Calculated properties

Calculations on Rb2NaMnF6 (I4/mmm) with r2SCAN+U yield a unit cell volume of 300.8 Å³ and a number of formula units Z of 2.
Calculations on stannite Cu2ZnGeTe4 with r2SCAN yield a unit cell volume of 435.2 Å³ and a number of atoms in the cell of 16.
With MACE-MPA-0 (machine-learned potential), we obtain for AgIn2NiSb2 (F222) a unit cell volume of 525.2 Å³, a number of formula units Z of 4 and a volume per atom of 21.88 Å³.
Calculations on ordered Zr0.25Ti0.75S2 (C222) with PBE yield a unit cell volume (24 atoms) of 512.0 Å³ and a volume per atom of 21.33 Å³.
With PET-OMAD-S+D3(BJ) (machine-learned potential), we obtain for wurtzite mercury selenide (P63mc) a unit cell volume of 111.5 Å³ and a number of formula units Z of 2.
Calculations on Hf2Ge3O10 (C2/m) with MACE-MPA-0 (machine-learned potential) yield a unit cell volume (30 atoms) of 331.7 Å³.
Calculations on ScAsTe (Pnma) with HSE06 yield a unit cell volume (12 atoms) of 266.2 Å³.
With PBE, we obtain for CoPtPdNi (Cmmm) a unit cell volume of 215.1 Å³, a number of atoms in the cell of 16 and a volume per atom of 13.44 Å³.
With PBEsol, we obtain for Cr3Ir13 (Amm2) (remark: doubtful) a unit cell volume of 435.0 Å³ and a number of formula units Z of 2.
Calculations on NaSiH (P21/m) with PBEsol yield a unit cell volume (6 atoms) of 98.66 Å³.
With r2SCAN, we obtain for La2Zn4Al3Sn (P-4m2) a unit cell volume (Z = 1) of 206.8 Å³.
With PBEsol, we obtain for Pt2Cu2TeS3 (I4/mmm) a unit cell volume of 259.6 Å³, a number of formula units Z of 2 and a volume per atom of 16.22 Å³.